Compound	Space group	Case	Theory	Result
MoAs	P3m1	Si substituting for As, 1 in 18	HSE06	average DOS within approximately ±0.4 eV of the Fermi level 0.369 states/eV per atom
Sn<sub>4</sub>RhLi	I4/mcm, #140	Mössbauer hyperfine parameters of 119Sn	r²SCAN	δ(Sn) relative to CaSnO<sub>3</sub> or SnO<sub>2</sub> 2.23 mm/s; Mössbauer quadrupole splitting of tin 0.69 mm/s; EFG tensor eigenvalue V<sub>zz</sub> for Sn -7.75 ×10²¹ V/m²; η of the EFG at Sn 0.66
Sc3Pt4Sn4	Immm	-	r²SCAN	ħω_p (intraband, unscreened) 2.63 eV; smallest principal Drude plasma energy ħω_p 1.91 eV; lowest plasmon energy 14.58 eV; fraction of incident sunlight absorbed by an opaque specimen 49 %; fraction of daylight transmitted by a 10-nm-thick film 24 %; hyperbolic bandwidth 0.00 eV
VBr<sub>2</sub>Cl	Cmcm, #63	-	r2SCAN+U+rVV10	theoretical minimum direct band gap 1.36 eV
Mn<sub>7</sub>CuLiTe<sub>12</sub>	P-3m1, #164	-	r²SCAN	E<sub>form</sub> -0.5 eV/atom
GaPd<sub>3</sub>Y<sub>3</sub>	C2/m, #12	-	r²SCAN	absorptive part of the interband relative permittivity at 0.5 eV 77; absorptive part of the interband relative permittivity at 0.75 eV 48; absorptive part of the interband relative permittivity at 1 eV 35; absorptive part of the interband relative permittivity at 1.25 eV 26; absorptive part of the interband relative permittivity at 1.5 eV 20; absorptive part of the interband relative permittivity at 2 eV 14
Zn<sub>2</sub>Au<sub>2</sub>Y	I4/mmm, #139	-	r²SCAN	Drude plasma energy ħΩ_p 6.49 eV; rms Fermi velocity ⟨v_F²⟩^(1/2) 8.57 ×10⁵ m/s; product of resistivity and mean free path 10.4 ×10⁻¹⁶ Ω m²; minimum plasma frequency 5.95 eV; largest intraband plasma frequency 6.74 eV; ρλ along the most favorable axis 9.71 ×10⁻¹⁶ Ω m²
ZnCo<sub>4</sub>Ti<sub>3</sub>	R-3m, #166	-	r²SCAN	logarithmic derivative of the magnetic moment with respect to volume 2.49; hydrostatic bulk modulus 167 GPa
MgMnB4	Cmmm	-	r2SCAN with spin–orbit coupling	Mn orbital magnetic moment (spin quantization axis along b) -0.006 μ_B
Cd<sub>2</sub>PbSeTe<sub>2</sub>	P3m1, #156	-	rVV10	E<sub>form</sub> -0.4 eV/atom
ordered GeSe<sub>0.875</sub>S<sub>0.125</sub>	P-1, #2	T/K = 300	r2SCAN+rVV10	cubic force at classical thermal amplitudes (% of harmonic) 19; percentage share of four-phonon interactions in the scattering of heat-conducting phonons 10
Ga3AsSe3	Cm	at 300 K	r2SCAN+rVV10	heat-carrier mean free path (median) 52 nm; v<sub>median</sub> of heat-carrying phonons 1.9 km s⁻¹; median phonon scattering time for heat-carrying modes 29 ps